First-principles data

We ran r2SCAN+U+rVV10 on Fr2CrBr4 (space group I4/mmm) and found that its magnetic polarization J is 0.18 T and its Fermi-level spin polarization is 100 %. When RhFeHf₂ (space group P4/mmm) is calculated with r²SCAN, the magnetic polarization J is 0.15 T and the Fermi-level spin polarization is 45 %. When CoRbAsF₆ (space group P1) is calculated with r2SCAN+U, the magnetic polarization J is 0.22 T. When IrNi₃Sr₂Sb₄ (space group P4̄m2) is calculated with r²SCAN, the magnetic polarization J is 0.007 T and the Fermi-level spin polarization is -3 %. We ran r2SCAN+rVV10 on C₂₄H₂₂Cl₂CoN₆O₂ (space group P1̄) and found that its magnetic polarization J is 0.061 T. When MnZn3 (space group P63/mmc) is calculated with r²SCAN, the magnetic polarization J is 0.74 T and the Fermi-level spin polarization is -31 %. We ran r²SCAN on Ni₁₄WTa (space group P4/mmm) and found that its magnetic polarization J is 0.25 T and its Fermi-level spin polarization is -79 %. We ran r²SCAN on IrRuTi₂ (space group Fm3̄m) and found that its magnetic polarization J is 0.031 T and its Fermi-level spin polarization is 24 %.